Computed values

Compound & Symmetry & Functional & Result \\
\hline
TmHg & No. 221 & r2SCAN & colour parameter L* 76; a* value 1; b* coordinate in CIELAB colour space -3; CIELAB chroma C* 4 \\
AuP₂O₆ & No. 15 & r2SCAN & volume 14.4 A^3/atom \\